Calculated properties

F7K3Te in Cm, monoclinic by r²SCAN + SOC -> SOC-induced valence-band spin splitting 0.00 meV, magnitude of the conduction-band spin splitting 36 meV, spin-splitting coefficient αCB 0.18 eV Å
Cs2Na2P2S6 in C2/m, monoclinic by r²SCAN + SOC -> SOC-induced valence-band spin splitting 0.00 meV, valence-band spin-splitting strength αv 0.00 eV Å, magnitude of the conduction-band spin splitting 0.00 meV, spin-splitting coefficient αCB 0.00 eV Å
AuCl in P4_2/ncm, tetragonal by r²SCAN + SOC -> SOC-induced valence-band spin splitting 0.00 meV, valence-band spin-splitting strength αv 0.00 eV Å, magnitude of the conduction-band spin splitting 0.00 meV, spin-splitting coefficient αCB 0.00 eV Å
K4AgAt3 in Cmmm by r²SCAN + SOC -> SOC-induced valence-band spin splitting 0.00 meV, valence-band spin-splitting strength αv 0.00 eV Å, magnitude of the conduction-band spin splitting 0.00 meV, spin-splitting coefficient αCB 0.00 eV Å
NbRu2Sb2V in Pm, monoclinic by r²SCAN + SOC -> SOC-induced valence-band spin splitting 0.00 meV, magnitude of the conduction-band spin splitting 0.00 meV
Bi8La10O27 in P1, triclinic by r²SCAN + SOC -> SOC-induced valence-band spin splitting 23 meV, valence-band spin-splitting strength αv 0.35 eV Å, magnitude of the conduction-band spin splitting 96 meV, spin-splitting coefficient αCB 0.90 eV Å
CCaCsFO3 in P-62m, hexagonal by r²SCAN + SOC -> SOC-induced valence-band spin splitting 0.00 meV, magnitude of the conduction-band spin splitting 0.00 meV
In3Se8Y3Zr in R-3m, rhombohedral by r²SCAN + SOC -> SOC-induced valence-band spin splitting 0.00 meV, valence-band spin-splitting strength αv 0.00 eV Å, magnitude of the conduction-band spin splitting 0.00 meV, spin-splitting coefficient αCB 0.00 eV Å
AgSbSrTe3 in P2_1/m, monoclinic by r²SCAN + SOC -> SOC-induced valence-band spin splitting 0.00 meV, valence-band spin-splitting strength αv 0.00 eV Å, magnitude of the conduction-band spin splitting 0.00 meV, spin-splitting coefficient αCB 0.00 eV Å
C12H13F3N2O4 in P2_1, monoclinic by r²SCAN + SOC -> SOC-induced valence-band spin splitting 0.00 meV, magnitude of the conduction-band spin splitting 0.00 meV
C16H16I2O14Zn2 in C2 by r²SCAN + SOC -> SOC-induced valence-band spin splitting 4 meV, valence-band spin-splitting strength αv 0.07 eV Å, magnitude of the conduction-band spin splitting 5 meV
CaMgPSbSr in Cmc2_1, orthorhombic by r²SCAN + SOC -> SOC-induced valence-band spin splitting 27 meV, valence-band spin-splitting strength αv 0.68 eV Å, magnitude of the conduction-band spin splitting 0.00 meV
BaFr2Nb2O7 in C2/m, monoclinic by r²SCAN + SOC -> SOC-induced valence-band spin splitting 0.00 meV, valence-band spin-splitting strength αv 0.00 eV Å, magnitude of the conduction-band spin splitting 0.00 meV, spin-splitting coefficient αCB 0.00 eV Å
Mg2SnI6 in C2/m by r²SCAN + SOC -> SOC-induced valence-band spin splitting 0.00 meV, valence-band spin-splitting strength αv 0.00 eV Å, magnitude of the conduction-band spin splitting 0.00 meV, spin-splitting coefficient αCB 0.00 eV Å
BaBiNbO6 in P-31c, trigonal by r²SCAN + SOC -> SOC-induced valence-band spin splitting 0.00 meV, valence-band spin-splitting strength αv 0.00 eV Å, magnitude of the conduction-band spin splitting 0.00 meV, spin-splitting coefficient αCB 0.00 eV Å
CeO8Sc2W in Cmmm, orthorhombic by r²SCAN + SOC -> SOC-induced valence-band spin splitting 0.00 meV, valence-band spin-splitting strength αv 0.00 eV Å, magnitude of the conduction-band spin splitting 0.00 meV, spin-splitting coefficient αCB 0.00 eV Å